DFT results

1. BaCa2MgRh (P4/mmm): r²SCAN CIE 1976 lightness 75, CIELAB a* 0.00, CIELAB b* 2, C* (CIELAB color) 2
2. Cs2Pt (P63/mmc): r²SCAN calculated direct band gap 2.08 eV